formula	space group	case	method	remark	cleaving energy [J m⁻²]
α-GeS	-	2D sheet, 3L	rev-vdW-DF2	doubtful	0.51
MoSTe	No. 8	2D sheet, 1 monolayer	PBE+D3(BJ)	-	0.52
tetragonal SnO	-	2D sheet, 3L	rev-vdW-DF2	-	0.42
NbSnS2Se2	No. 6	2D sheet, 1 monolayer	PBE+D3(BJ)	-	0.39
ZnAl2S4	No. 160	2D sheet, 2L	MACE-MPA-0+D3(BJ) (machine-learned potential)	-	0.64
3R-MoS2	R3m	sheet, 3 layers	SevenNet-l3i5+D3(BJ) (machine-learned potential)	-	0.56
WSTe	No. 160	2D sheet, 2L	r²SCAN+D3(BJ)-ATM	-	0.49
CdSn3O4	No. 38	2D sheet, 2L	LDA	-	0.61
BiSbS3	No. 12	2D sheet, 1 monolayer	PET-OMAD-S+D3(BJ) (machine-learned potential)	-	0.55
TaS2	No. 166	2D sheet, 4L	rev-vdW-DF2	-	0.43
Janus SnSSe	-	2D sheet, 2L	PET-OMAD-S+D3(BJ) (machine-learned potential)	-	0.57
SnPtS4	No. 10	2D sheet, 1 monolayer	rev-vdW-DF2	-	0.38